First-principles data

Calculations on tetragonal Ca₂Eu₂In₂N [I4₁/amd] with r²SCAN yield a unit-cell volume of 721.3 Å³, a number of formula units Z of 4 and a volume per atom of 25.76 Å³.